DFT results

* aluminum(III) oxide (R3m): optB88-vdW cell volume (hexagonal axes, Z = 3) 138.3 Å³, volume per atom 9.220 Å³
* NdCo2As2 (I4/mmm): DFT-PBEsol cell volume V (10 atoms) 159.1 Å³
* GePt4Si3 (R3m): DFT-r2SCAN unit cell volume (hexagonal axes) 365.0 Å³, number of formula units Z 3
* AgCrO6Si2 (C2/c): DFT-r2SCAN volume of the unit cell 434.4 Å³, number of atoms in the cell 40
* Ti2S2SeTe (P3m1): PBE+D3(BJ) conventional cell volume 247.4 Å³, number of formula units Z 2, volume per atom 20.62 Å³
* Hf4Ta3 (I4/mmm): DFT-HSE06 cell volume V (14 atoms) 290.3 Å³
* CuLi3Ni4O8 (C2/m): PBE+U cell volume V 285.1 Å³, number of atoms in the cell 32
* Ir2NbTiY (I-4m2): PET-OMAD-S (machine-learned potential) conventional cell volume 193.7 Å³, number of formula units Z 2